r2SCAN+rVV10 gives InNSr3 (No. 221) a unit cell volume (5 atoms) of 145.2 Å³.
PBEsol predicts that CHf2N (No. 141) has a cell volume V (Z = 4) of 189.3 Å³ and a volume per atom of 11.83 Å³.
r2SCAN+D3(BJ) gives CTa (No. 189) a unit cell volume (Z = 3) of 71.97 Å³ and a volume per atom of 12.00 Å³.
PBEsol gives Mg4ZnCd3Al4 (P-43m) a volume of the conventional unit cell of 255.8 Å³ and a number of formula units Z of 1.
r2SCAN gives Ti4Ag3 (I4/mmm) a cell volume of 239.4 Å³ and a number of formula units Z of 2.
SCAN gives AsBeNa (No. 187) a unit cell volume of 56.40 Å³ and a number of formula units Z of 1.
PBE+U gives CaCrF6In (No. 150) a unit cell volume of 448.7 Å³, a number of atoms in the cell of 27 and a volume per atom of 16.62 Å³.
r2SCAN gives Al2As5B2Ga (No. 160) a unit cell volume (hexagonal axes) of 574.2 Å³ and a number of atoms in the cell of 30.
r2SCAN gives Ba2CaCsF7 (No. 127) a conventional cell volume (Z = 2) of 401.9 Å³.
rev-vdW-DF2 gives Hf3PtS8 (P-3m1) a unit cell volume of 253.7 Å³ and a number of atoms in the cell of 12.
PET-OMAD-S (machine-learned potential) predicts that In2SbTe (P4/mmm) has a volume of the unit cell of 112.4 Å³, a number of formula units Z of 1 and a volume per atom of 28.11 Å³.
r2SCAN predicts that Heusler HfRu2Sn has a cell volume (Z = 4) of 262.1 Å³.
PBE predicts that AgNi2Sn (Pmm2) has a volume of the unit cell (Z = 2) of 122.4 Å³.
r2SCAN gives CdHg3Se3Te (No. 8) a unit cell volume of 493.0 Å³, a number of formula units Z of 2 and a volume per atom of 30.81 Å³.
r2SCAN+D3(BJ)-ATM gives Mo4Nb3Ta (No. 25) a volume of the conventional unit cell (8 atoms) of 135.2 Å³.
r2SCAN gives ClMg2N (No. 166) a cell volume (hexagonal axes) of 167.4 Å³ and a number of formula units Z of 3.